DFT-HSE06 predicts that the complex formed by germanium incorporated on the silicon sublattice and a vacant silicon site in 4H-SiC (remark: Ge_Si–v_Si can rearrange into a lower defect) has a magnetic moment (q = -1) of 3 Bohr magnetons and a magnetic moment (q = -3) of 1 Bohr magnetons.